Crystal, Space group, System, Theory, Remark, HSE06 exfoliation energy per unit area with many-body dispersion (MBD-FI) [meV Å⁻²]
LiVO2(OH)2, P1, "scheme: MBD-FI, parts: layers", HSE06+MBD-FI (on r2SCAN+rVV10's structures), unreliable with an alkali metal, 49.1